TaNbCo2Sn2 [Pm] by r2SCAN meta-GGA -> cell volume V (24 atoms) 415.9 Å³
TaNb3C2 [Pmn21] by r2SCAN meta-GGA -> cell volume V 167.9 Å³, number of formula units Z 2, volume per atom 13.99 Å³